| compound | symmetry | method | remark | result |
|---|---|---|---|---|
| VBr3 | R-3 | optB88-vdW | - | cell volume (hexagonal axes, Z = 6) 638.0 Å³ |
| Sc3Ru2Ir | P4/mmm | PET-OMAD-S (machine-learned potential) | - | conventional cell volume 95.51 Å³; number of formula units Z 1 |
| LaUIr2 | R-3m, no. 166 | PBE | - | unit cell volume (hexagonal axes) 282.7 Å³; number of atoms in the cell 12; volume per atom 23.56 Å³ |
| Au3Ag | I4/mmm, no. 139 | HSE06 | - | unit cell volume (Z = 2) 140.5 Å³ |
| Ga5Al3N4P4 | R3m | r²SCAN | - | conventional cell volume (hexagonal axes) 741.5 Å³; number of atoms in the cell 48; volume per atom 15.45 Å³ |
| ordered Hf0.5Ti0.5O2 | I41md, no. 109 | r2SCAN+D3(BJ) | - | unit cell volume 273.6 Å³; number of atoms in the cell 24 |
| C10H8BrN3O2 | P21/m, no. 11 | PET-OMAD-S+D3(BJ) (machine-learned potential) | - | conventional cell volume 496.8 Å³; number of atoms in the cell 48 |
| RuNb2O5 | Cm, no. 8 | r²SCAN | - | unit cell volume (160 atoms) 2234 Å³; volume per atom 13.96 Å³ |
| Ba3SrNi2O8 | Amm2, no. 38 | PET-OMat-S (machine-learned potential) | - | cell volume V 420.8 Å³; number of formula units Z 2 |
| Fe2Ir9Cu | P4/mmm, no. 123 | r²SCAN | - | unit cell volume (12 atoms) 165.1 Å³; volume per atom 13.76 Å³ |
| Si4ON4 | Pmc21, no. 26 | r²SCAN | - | conventional cell volume 221.6 Å³; number of atoms in the cell 18 |
| ErPd5Si | P4/mmm, no. 123 | r²SCAN | - | cell volume V 112.5 Å³; number of formula units Z 1 |
| Ca2HfRuO6 | P4/mmm, no. 123 | SevenNet-0 (machine-learned potential) | - | conventional cell volume 130.0 Å³; number of formula units Z 1 |
| Ta3Mo2Fe | P4/mmm | r²SCAN | - | cell volume V (Z = 1) 95.76 Å³ |
| SrCaPb | Pnma, no. 62 | r2SCAN+rVV10 | - | volume of the conventional unit cell 421.6 Å³; number of formula units Z 4 |
| manganese(II) selenide (MnSe) | P63/mmc, no. 194 | MACE-MPA-0 (machine-learned potential) | not the ground state | volume of the conventional unit cell 80.54 Å³; number of formula units Z 2; volume per atom 20.14 Å³ |
| barium antimonate (BaSb2O6) | Pbam, no. 55 | HSE06 | - | unit cell volume (18 atoms) 244.9 Å³ |
| NaLi2AgI4 | Aem2 | r²SCAN | - | cell volume V 1156 Å³; number of formula units Z 4 |
| W3Zr4MoSi8 | Pm | MACE-MPA-0 (machine-learned potential) | - | cell volume V (16 atoms) 255.2 Å³ |
| mercury(II) tungstate (HgWO4) | C2/c, no. 15 | r²SCAN | - | unit cell volume (24 atoms) 328.3 Å³ |
| lanthanum antimonide (LaSb) | P4/mmm, no. 123 | PET-OMat-S (machine-learned potential) | - | unit cell volume 62.50 Å³; number of atoms in the cell 2 |
| Al2InGaSe6 | R3 | LDA | - | cell volume V (hexagonal axes) 638.8 Å³; number of formula units Z 3 |
| K2Mn3S4 | P2/c, no. 13 | r2SCAN+rVV10 | - | conventional cell volume (18 atoms) 410.9 Å³; volume per atom 22.83 Å³ |
| Ga2SnO3 | P2/m | r2SCAN+rVV10 | - | cell volume (Z = 12) 962.6 Å³ |
| Ti6AlSiC4 | P-6m2, no. 187 | PET-OMat-S (machine-learned potential) | - | unit cell volume 149.3 Å³; number of atoms in the cell 12; volume per atom 12.44 Å³ |
| Pd2Co3 | C2/m | PBEsol | - | unit-cell volume (10 atoms) 123.0 Å³ |
| La12Ni6Zn | Im-3, no. 204 | r²SCAN | - | cell volume (38 atoms) 1048 Å³ |
| wurtzite-stannite Cu2HgGeS4 | - | PBEsol | - | conventional cell volume (16 atoms) 311.0 Å³ |
| rubidium lead tribromide (RbPbBr3) | Pnma, no. 62 | r2SCAN+rVV10 | - | unit cell volume 692.4 Å³; number of formula units Z 4; volume per atom 34.62 Å³ |
| KSmSe4 | P4/nbm, no. 125 | r2SCAN+rVV10 | - | unit-cell volume 325.1 Å³; number of atoms in the cell 12; volume per atom 27.09 Å³ |
| CaScGa | P4/nmm, no. 129 | r²SCAN | - | conventional cell volume 157.8 Å³; number of atoms in the cell 6 |
| Fe2IrNi | P2/m, no. 10 | PBEsol | not the ground state | volume of the conventional unit cell 47.20 Å³; number of atoms in the cell 4 |